First-principles data

Li2VF5·H2O (space group P-1) | r²SCAN+U | theoretical electronic band gap: 1.9 eV
Mn4Ru8SbAs3 (space group Pm-3m), -2.25% uniaxial strain along [001], other dimensions held | PBEsol+DMFT | theoretical electronic band gap: 0.0 eV
Xe (xenon) (space group Im-3m) | rVV10 | theoretical electronic band gap: 5.7 eV; vs experimental value: Xe (solid): band gap = 9.28 eV (ionization to conduction band bottom)
C2MoN2Nb3 (space group P3m1) | HSE06 | theoretical electronic band gap: 0.0 eV
F4O2Os (space group P61), (0001) biaxial strain, ε∥ = +1.5%, ε⊥ = 0 | HSE06+D3(BJ) | theoretical electronic band gap: 3.9 eV
Ba5S6Sn (space group C2/m), (100) biaxial strain, ε∥ = +3%, ε⊥ = 0 | HSE06 | theoretical electronic band gap: 2.8 eV
Na2CdBr2Cl2 (space group Cmmm) | HSE06 | theoretical electronic band gap: 4.4 eV
BaCuO6Te (space group P312) | HSE06 | theoretical electronic band gap: 1.6 eV
K2VO(SeO4)2 (space group Cc) | r2SCAN | theoretical electronic band gap: 2.4 eV
Ge4MnRh (space group I4/mcm) | r2SCAN | theoretical electronic band gap: 0.0 eV
Rb2SrCeBr8 (space group P2/m) | HSE06 | theoretical electronic band gap: 1.9 eV
davemaoite (calcium metasilicate) (space group Pm-3m), biaxially strained by -1.5% in the (001) plane | r²SCANh | theoretical electronic band gap: 6.1 eV
AlRuW2 (space group I4/mmm) | HSE06 | theoretical electronic band gap: 0.0 eV
Al4Co5NiTa2 (space group I4/mmm) | HSE12s | theoretical electronic band gap: 0.0 eV
Al2O7Si2 (space group C2/c) | DD-r²SCANH | theoretical electronic band gap: 9.5 eV
Cd2SSe (space group I41/amd), (001) biaxial strain, ε∥ = +1.5%, ε⊥ = 0 | HISS | theoretical electronic band gap: 1.0 eV